hexagonal In₃Zr₁₀Sb₃ in P-62m was studied in r²SCAN, where its energy above hull equals 4 meV/atom, its cohesive energy equals 5.09 eV/atom, its states at Fermi level equals 0.48 per eV per atom, its unenhanced Sommerfeld coefficient equals 18.1 mJ/(mol K²), its density equals 7.42 g/cm³ and its formation energy with spin-orbit coupling equals -0.610 eV/atom.

cubic Fe₃Ta in Pm-3m was studied in PBEsol+DMFT, where its electronic heat capacity coefficient γ equals 36.392 mJ/(mol K²).

Within PBEsol+DMFT, cubic NiIr₅Se₈ in F-43m is found to have an electronic heat capacity coefficient γ of 22.81 mJ/(mol K²).

orthorhombic InCu₆Ge in Pmm2 was studied in r²SCAN, where its energy above hull equals 30 meV/atom, its cohesive energy equals 3.69 eV/atom, its states at Fermi level equals 0.29 per eV per atom, its unenhanced Sommerfeld coefficient equals 5.44 mJ/(mol K²) and its density equals 9.01 g/cm³.

Within r²SCAN+rVV10, harmonic, at constant volume, trigonal ScAgS₂ in P3m1 (element: Ag) is found to have a harmonic heat capacity at 298 K by r2SCAN of 91.6 J/(mol K).

Within PBEsol+DMFT, rhombohedral Co₇Mo₃W₂Nb in R3m is found to have an electronic heat capacity coefficient γ of 54.98 mJ/(mol K²).

Within PBEsol+DMFT, trigonal MoTa₃N₂ in P-3m1 (12% unlike-species pairs, P-3m1 ordering) is found to have an electronic heat capacity coefficient γ of 7.776 mJ/(mol K²).

aragonite-type EuCO₃ was studied in r²SCAN, where its vibrational entropy (50 K) equals 10.5 J/(mol K), its vibrational entropy (100 K) equals 35.0 J/(mol K), its vibrational entropy (200 K) equals 76.0 J/(mol K), its vibrational entropy (298 K) equals 106.5 J/(mol K), its vibrational entropy (600 K) equals 172.0 J/(mol K) and its vibrational entropy (1000 K) equals 228.5 J/(mol K).

Within r²SCAN, Sr6Ga2N in Fm-3m is found to have an energy above hull of 58 meV/atom, a cohesive energy of 2.76 eV/atom, a states at Fermi level of 0.56 per eV per atom, an unenhanced Sommerfeld coefficient of 11.79 mJ/(mol K²) and a density of 3.83 g/cm³.

Cu6Zn5Si in Cmmm was studied in r²SCAN, where its energy above hull equals 35 meV/atom, its cohesive energy equals 3.02 eV/atom, its states at Fermi level equals 0.20 per eV per atom, its unenhanced Sommerfeld coefficient equals 5.6 mJ/(mol K²) and its density equals 8.24 g/cm³.

rhombohedral BiY₂Sb in R-3m was studied in r²SCAN+rVV10, where its energy above hull equals 1 meV/atom, its cohesive energy equals 4.78 eV/atom, its states at Fermi level equals 0.12 per eV per atom, its unenhanced Sommerfeld coefficient equals 1.12 mJ/(mol K²), its density equals 6.96 g/cm³ and its formation energy with spin-orbit coupling equals -1.267 eV/atom.

Within r²SCAN, tetragonal Zn₂Pt₅Ti in I4/mmm is found to have an energy above hull of 30 meV/atom, a cohesive energy of 5.25 eV/atom, a states at Fermi level of 0.50 per eV per atom, an unenhanced Sommerfeld coefficient of 9.52 mJ/(mol K²), a density of 16.35 g/cm³ and a formation energy with spin-orbit coupling of -0.721 eV/atom.

monoclinic SrP₅ in P2₁/m was studied in r²SCAN, where its energy above hull equals 58 meV/atom, its cohesive energy equals 3.61 eV/atom, its states at Fermi level equals 0.36 per eV per atom, its unenhanced Sommerfeld coefficient equals 5.10 mJ/(mol K²) and its density equals 2.96 g/cm³.

rhombohedral BiSr₃O₆ in R-3 was studied in r²SCAN, where its energy above hull equals 111 meV/atom, its cohesive energy equals 4.63 eV/atom, its states at Fermi level equals 0.63 per eV per atom, its unenhanced Sommerfeld coefficient equals 14.8 mJ/(mol K²), its density equals 5.73 g/cm³ and its formation energy with spin-orbit coupling equals -2.113 eV/atom.

Within r²SCAN, tetragonal IrLaGeP in P4/nmm is found to have an energy above hull of 50 meV/atom, a cohesive energy of 5.65 eV/atom, a states at Fermi level of 0.34 per eV per atom, an unenhanced Sommerfeld coefficient of 3.24 mJ/(mol K²), a density of 8.63 g/cm³ and a formation energy with spin-orbit coupling of -1.055 eV/atom.

orthorhombic Ni₃Sr₂Ge₅ in Ibam was studied in r²SCAN, where its energy above hull equals 17 meV/atom, its cohesive energy equals 4.17 eV/atom, its states at Fermi level equals 0.36 per eV per atom, its unenhanced Sommerfeld coefficient equals 8.4 mJ/(mol K²) and its density equals 6.65 g/cm³.

orthorhombic TlPr₂ in Pmmn was studied in r²SCAN, where its vibrational entropy (50 K) equals 38.4 J/(mol K), its vibrational entropy (100 K) equals 80.4 J/(mol K), its vibrational entropy (200 K) equals 129.3 J/(mol K), its vibrational entropy (298 K) equals 158.7 J/(mol K), its vibrational entropy (600 K) equals 210.6 J/(mol K) and its vibrational entropy (1000 K) equals 248.7 J/(mol K).

cubic Ni₂VMg₃ in Fd-3m was studied in r²SCAN, where its energy above hull equals 0.0 meV/atom, its cohesive energy equals 3.33 eV/atom, its states at Fermi level equals 0.29 per eV per atom, its unenhanced Sommerfeld coefficient equals 4.14 mJ/(mol K²) and its density equals 4.31 g/cm³.

SrBiO3 in P21/c was studied in r²SCAN, harmonic, at constant volume, where its harmonic heat capacity at 298 K by r2SCAN equals 108.0 J/(mol K).

triclinic MoCr₂SiO₆ in P1 was studied in r²SCAN+U, where its vibrational entropy (50 K) equals 4 J/(mol K), its vibrational entropy (100 K) equals 24 J/(mol K), its vibrational entropy (200 K) equals 84 J/(mol K), its vibrational entropy (298 K) equals 145 J/(mol K), its vibrational entropy (600 K) equals 289 J/(mol K) and its vibrational entropy (1000 K) equals 408 J/(mol K).

Within r²SCAN, triclinic Li₄As₂O₇ in P-1 is found to have a vibrational entropy (50 K) of 13 J/(mol K), a vibrational entropy (100 K) of 47 J/(mol K), a vibrational entropy (200 K) of 131 J/(mol K), a vibrational entropy (298 K) of 211 J/(mol K), a vibrational entropy (600 K) of 394 J/(mol K) and a vibrational entropy (1000 K) of 549 J/(mol K).

Ru7Si8 in R3 was studied in r²SCAN, harmonic, at constant volume, where its harmonic heat capacity at 298 K by r2SCAN equals 324 J/(mol K).

tetragonal MgCu₂SiTe₄ in I-42m was studied in r²SCAN+rVV10, where its vibrational entropy (50 K) equals 50.4 J/(mol K), its vibrational entropy (100 K) equals 123.2 J/(mol K), its vibrational entropy (200 K) equals 232.0 J/(mol K), its vibrational entropy (298 K) equals 304.8 J/(mol K), its vibrational entropy (600 K) equals 440.0 J/(mol K) and its vibrational entropy (1000 K) equals 540.8 J/(mol K).

tetragonal ZnIr₂Fe₂Ti₂Si in P4mm was studied in r²SCAN, harmonic, where its vibrational entropy at 298 K by r2SCAN equals 204.0 J/(mol K), its highest phonon at Γ without the LO shift by r2SCAN equals 442 cm⁻¹, its most imaginary phonon (negative, or 0 if there is none) by r2SCAN equals 0 cm⁻¹, its lowest optical phonon at Γ (negative if imaginary) by r2SCAN equals 90 cm⁻¹, its mean phonon frequency by r2SCAN equals 231 cm⁻¹ and its zero-point energy by r2SCAN equals 42.9 meV per atom.

MoF4 in I4/m was studied in harmonic phonons (r²SCAN+U+rVV10, with PBEsol+U's Born charges), where its ratio of the lowest phonon gap's upper edge to its lower (1 if there is no gap) by r2SCAN+U equals 1.25, its zero-point energy by r2SCAN+U equals 55.5 meV per atom, its vibrational entropy at 298 K by r2SCAN+U equals 123.5 J/(mol K) and its harmonic heat capacity at 298 K by r2SCAN+U equals 102.0 J/(mol K).

Within r²SCAN, Heusler GaVFe₂ is found to have a vibrational entropy (50 K) of 4.4 J/(mol K), a vibrational entropy (100 K) of 24.4 J/(mol K), a vibrational entropy (200 K) of 70.4 J/(mol K), a vibrational entropy (298 K) of 105.2 J/(mol K), a vibrational entropy (600 K) of 171.6 J/(mol K) and a vibrational entropy (1000 K) of 221.6 J/(mol K).

Within r²SCAN, MgCu4Sb in F-43m is found to have an energy above hull of 122 meV/atom, a cohesive energy of 3.35 eV/atom, a states at Fermi level of 0.33 per eV per atom, an unenhanced Sommerfeld coefficient of 4.62 mJ/(mol K²), a density of 7.58 g/cm³ and a formation energy with spin-orbit coupling of -0.044 eV/atom.

Within PBEsol+DMFT, TiSi2 in P21/m (remark: doubtful: the k-mesh, or the interpolation on it, may be too coarse) is found to have an electronic heat capacity coefficient γ of 1.797 mJ/(mol K²). In experiments on TiSi2 (face-centred orthorhombic, Fddd), the Sommerfeld coefficient is 3.36 mJ/(mol K²) (single crystal, low-temperature heat capacity).

HfRh2Zn in Fm-3m was studied in r²SCAN, where its energy above hull equals 0.0 meV/atom, its cohesive energy equals 5.58 eV/atom, its states at Fermi level equals 0.15 per eV per atom, its unenhanced Sommerfeld coefficient equals 1.40 mJ/(mol K²), its density equals 12.37 g/cm³ and its formation energy with spin-orbit coupling equals -0.904 eV/atom.

Within PBEsol, CrB-type AlHf in Cmcm is found to have a lowest optical phonon at the zone centre (negative if imaginary) of 88.31 cm⁻¹, a mean linear thermal expansion coefficient at 300 K of 8.307 10⁻⁶/K, a mean Grüneisen parameter at 300 K of 1.482, a heat capacity at constant pressure at 300 K of 46.90 J/(mol K) and an entropy at 298.15 K of 63.58 J/(mol K).

Within r²SCAN, tetragonal Cu₅Sc₄Y in P4/mmm is found to have an energy above hull of 12 meV/atom, a cohesive energy of 4.22 eV/atom, a states at Fermi level of 0.58 per eV per atom, an unenhanced Sommerfeld coefficient of 13.7 mJ/(mol K²) and a density of 5.52 g/cm³.

RuPt in P4/mmm (+3.38% shear strain between [001] and [100]) was studied in PBEsol+DMFT, where its electronic heat capacity coefficient γ equals 7.726 mJ/(mol K²).